manganese titanium nitride (MnTi2N3) in No. 164 by r2SCAN, quasi-harmonic to first order, at constant pressure, with the electrons' part, if any -> constant-pressure heat capacity Cp at 300 K computed with the r2SCAN functional 120.0 J/(mol K)
Na2H2P2O6·6H2O in C2/c by r2SCAN+rVV10 -> S_vib at 50 K 30 J/(mol K), S_vib at 100 K 108 J/(mol K), S_vib at 200 K 270 J/(mol K), S_vib at 298 K 405 J/(mol K), S_vib at 600 K 723 J/(mol K), S_vib at 1000 K 1011 J/(mol K)
NiRh2Ir intermetallic in No. 99 by r2SCAN -> E above hull 41 meV per atom, atomization energy per atom 5.64 eV per atom, electronic DOS g(EF) 1.04 per eV per atom, Sommerfeld parameter γ from the bare DOS at EF 9.80 mJ/(mol K²), crystal density 14.48 g/cm^3, SOC-corrected formation energy 0.015 eV per atom
Ba2AgSn2 intermetallic in No. 12 by r2SCAN -> E above hull 36 meV per atom, atomization energy per atom 3.35 eV per atom, electronic DOS g(EF) 0.64 per eV per atom, Sommerfeld parameter γ from the bare DOS at EF 7.55 mJ/(mol K²), crystal density 5.84 g/cm^3, SOC-corrected formation energy -0.655 eV per atom
WMnFeAl intermetallic in No. 216 by PBEsol+DMFT -> Sommerfeld parameter γ 1.424 mJ/(mol K²)
magnesium lutetium hafnium oxide (MgLu2HfO6) in No. 148 by PBEsol -> softest optical mode frequency at q = 0 (negative if unstable) 110.3 1/cm, average high-frequency dielectric constant 4.159, directionally averaged linear coefficient of thermal expansion (CTE) at 300 K 3.493 ×10⁻⁶ K⁻¹, Grüneisen γ(300 K) 0.400, heat capacity at 300 K under constant pressure 196.6 J/(mol K), entropy at 298.15 K 205.6 J/(mol K)
TiTaMn2 intermetallic in No. 225 by r2SCAN -> E above hull 4 meV per atom, atomization energy per atom 4.90 eV per atom, electronic DOS g(EF) 0.51 per eV per atom, Sommerfeld parameter γ from the bare DOS at EF 4.76 mJ/(mol K²), crystal density 10.32 g/cm^3, SOC-corrected formation energy -0.133 eV per atom
amorphous Si76Al24 oxide by r2SCAN+rVV10 (remark: a learned potential made the glass; the cells have voids) -> vibrational entropy S_vib at 300 K 1.72 k_B per atom, ZPE 102 meV per atom
sodium aluminum telluride (NaAlTe2) in No. 140, element: Na by r2SCAN+rVV10, harmonic -> edge wavenumber ratio ν_high/ν_low for the first gap in the r2SCAN lattice vibration spectrum (1 in the absence of a gap) 1.59, zero-point energy EZP from r2SCAN phonons 26.0 meV per atom, S_vib(298 K, r2SCAN) 165.2 J/(mol K), r2SCAN Na-projected mean phonon frequency ⟨ω⟩ 93 1/cm, mean force constant of Na (r2SCAN) 13 N/m, r2SCAN rms vibrational amplitude of Na per Cartesian direction at 0 K 0.0938 Å
RbAu3Se2 in P-3m1 by r2SCAN+rVV10 -> constant-volume heat capacity at 50 K 90.6 J/(mol K), constant-volume heat capacity at 100 K 122.4 J/(mol K), constant-volume heat capacity at 200 K 141.0 J/(mol K), constant-volume heat capacity at 298 K 145.2 J/(mol K), constant-volume heat capacity at 600 K 148.8 J/(mol K), constant-volume heat capacity at 1000 K 149.4 J/(mol K)
ZrCoBC, (100)-cut slab, roughly 10 angstroms thick, using the ordered phase's crystallographic axes by PBEsol+DMFT -> Sommerfeld parameter γ 6.892 mJ/(mol K²)
WAl12 intermetallic in No. 204 by r2SCAN -> E above hull 17 meV per atom, atomization energy per atom 3.99 eV per atom, electronic DOS g(EF) 0.27 per eV per atom, Sommerfeld parameter γ from the bare DOS at EF 8.2 mJ/(mol K²), crystal density 3.93 g/cm^3, SOC-corrected formation energy -0.061 eV per atom; vs experiment: density = 3.869 g/cm³ (X-ray)